DFT results

Formula & Space group & Case & Functional & Remark & Result \\
\hline
Cu2ZnSiSe4 & Pmn21 & Li on Zn's site & HSE & - & (-/0) charge transition level above the VBM 0.07 eV; (-/0) charge transition level below the CBM 1.68 eV \\
CaRh$_2$Cu$_4$ & I4/mmm, No. 139 & - & r²SCAN & - & site-resolved magnetic moment (Rh) 0.54 Bohr magnetons \\
W$_2$IrRh & P4/mmm, No. 123 & - & GGA-PBEsol & - & stiffness matrix element C13 228.5 GPa; stiffness matrix element C33 577.9 GPa; stiffness matrix element C44 227.4 GPa; Hill-averaged Poisson ratio 0.269; longitudinal wave velocity of the polycrystalline aggregate 5.622 km s⁻¹; polycrystalline shear wave velocity 3.161 km s⁻¹ \\
C$_{16}$H$_{32}$O$_4$ & P$\bar{1}$, No. 2 & - & r2SCAN+rVV10 & - & shear modulus μ 5.6 GPa; Young's modulus of elasticity 14.5 GPa; Poisson ratio 0.29; calculated density 1.19 g cm⁻³; bulk modulus B 11.0 GPa; A^U 0.81 \\
Sc$_6$Zn$_2$CN & Fm$\bar{3}$m, No. 225 & - & r²SCAN & - & occupation n_3d per Sc atom 1.8; barycentre of the filled part of the Sc 3d band referenced to the Fermi energy -1.62 eV; occupation n_3d per Zn atom 9.9; barycentre of the filled part of the Zn 3d band referenced to the Fermi energy -6.46 eV; occupation n_2p per C atom 3.6; barycentre of the filled part of the C 2p band referenced to the Fermi energy -2.48 eV \\
magnesium aluminum oxide spinel & Fd$\bar{3}$m, No. 227 & - & DD-RSH-CAM & - & theoretical bandgap energy 9.3 eV \\
CsSrUCl$_6$ & P$\bar{3}$1c, No. 163 & - & r2SCAN+U & - & absolute value of the spin moment μ$_S$ at the U site (SOC included) 2.62 Bohr magnetons; net spin magnetic moment including spin–orbit interaction 2.90 μB per formula unit \\
MgHg$_3$Te$_4$ & I$\bar{4}$2m, No. 121 & - & HSE & - & theoretical bandgap energy 0.8 eV \\
MgMnTeO$_6$ & P312, No. 149 & - & r2SCAN+U & - & ΔE$_{hull}$ 0.0 meV atom⁻¹; calculated density 5.18 g cm⁻³; formation energy per atom including spin-orbit coupling -1.870 eV atom⁻¹ \\
HfNb$_2$Se$_6$ & C2/m, No. 12 & - & r2SCAN+rVV10 & - & occupation n_5d per Hf atom 2.8; occupation n_4d per Nb atom 4.0; occupation n_4p per Se atom 4.4; barycentre of the filled part of the Se 4p band referenced to the Fermi energy -3.19 eV \\
Cu6Zn2Ge & P-1 & (122) surface & GGA-PBEsol & - & surface energy σ 1.3 J/m2 \\
AgCuIn$_2$S$_4$ & I$\bar{4}$2m, No. 121 & Vac$_{\mathrm{Cu}}$ & r2SCAN with HSE06 band edges & - & (-/0) charge transition level above the VBM 0.08 eV; (-/0) charge transition level below the CBM 1.00 eV \\
L21 Co$_2$TiSn & - & - & PBEsol+DMFT at 600 K with a fixed double counting & - & smaller of the magnetic-ion shares of the valence and conduction band edge states in DMFT, taken as 0 when no gap exists or a wide band sets it 0.00 % \\
ScZrCSe & P-3m1 & - & r²SCAN & - & nearest-neighbour Sc–C distance 2.34 Å; nearest-neighbour Zr–C distance 2.35 Å; nearest-neighbour Zr–Se distance 2.78 Å \\
Ta$_3$Al$_2$N & P4$_1$32, No. 213 & - & r²SCAN & - & shear modulus μ 132 GPa; Young's modulus of elasticity 332 GPa; Poisson ratio 0.26; calculated density 11.8 g cm⁻³; bulk modulus B 227 GPa; A^U 0.05 \\
green phase Y-211 & - & - & r2SCANh & in its own antiferromagnetic order & net magnetic moment μ 0.0 μB per atom \\